Simulation summary

DFT-r2SCAN gives NbV5W6 in Immm a unit cell volume of 355.9 Å³ and a number of atoms in the cell of 24.
DFT-r2SCAN gives Sc<sub>5</sub>Ag<sub>4</sub>Si in P4/mmm a conventional cell volume of 195.4 Å³ and a number of formula units Z of 1.
PET-OMat-S+D3(BJ) (machine-learned potential) gives Mg<sub>5</sub>ZnS<sub>2</sub>Te<sub>4</sub> in Cm a volume of the conventional unit cell (24 atoms) of 677.3 Å³.
DFT-PBEsol predicts that Ba4Mg4Bi2SbAsH4 in Pm has a conventional cell volume of 388.6 Å³ and a number of atoms in the cell of 16.
SevenNet-l3i5 (machine-learned potential) gives Sc2InAl2N5 in C2/m a unit cell volume of 212.2 Å³ and a number of atoms in the cell of 20.
DFT-r2SCAN gives CoPd<sub>2</sub>Ag in R3m a volume of the unit cell (hexagonal axes) of 176.2 Å³ and a number of formula units Z of 3.
DFT-r2SCAN gives NiZnAl<sub>4</sub> in I4<sub>1</sub>/amd a conventional cell volume (Z = 4) of 384.0 Å³.
WC predicts that gray tin (Sn) has a unit cell volume of 277.6 Å³ and a number of atoms in the cell of 8.
r²SCAN+U+rVV10 gives Cu<sub>4</sub>O<sub>4</sub>N in P-1 a unit-cell volume (18 atoms) of 209.2 Å³.
DFT-PBEsol predicts that La3Au4 in R-3 has a cell volume (hexagonal axes) of 1036 Å³, a number of formula units Z of 6 and a volume per atom of 24.66 Å³.
r²SCAN+rVV10 predicts that Al2Te2Se in Cmc21 has a conventional cell volume of 1792 Å³, a number of atoms in the cell of 60 and a volume per atom of 29.87 Å³.
DFT-r2SCAN predicts that ZnHfN<sub>2</sub> in R-3m has a cell volume V (hexagonal axes, Z = 3) of 164.6 Å³ and a volume per atom of 13.72 Å³.
PET-MAD-S 1.6 (machine-learned potential) gives CuAu-ordered GaAlAs2 in P-4m2 a unit cell volume of 91.54 Å³ and a number of formula units Z of 1.
DFT-r2SCAN predicts that ZrO in Pm-3m has a volume of the conventional unit cell of 85.14 Å³ and a number of formula units Z of 3.
r²SCAN+rVV10 gives NiZr2Te4 in Cm a unit cell volume of 365.3 Å³ and a number of atoms in the cell of 14.
PET-OMat-S (machine-learned potential) predicts that rocksalt InN has a unit cell volume of 104.8 Å³, a number of formula units Z of 4 and a volume per atom of 13.10 Å³.